We ran r2SCAN on Zn2GaO2N [Cmc21] and found that its electron density-of-states effective mass is 0.19 m_0, its electron effective density of states (Nc) at 300 K is 2.1e+18 cm⁻³, its energy separation between the two lowest conduction bands is 3.81 eV, its m_h is 1.9 m_0, its effective hole mass for density of states calculations is 2.5 m_0 and its VB effective density of states at 300 K is 9.8e+19 cm⁻³.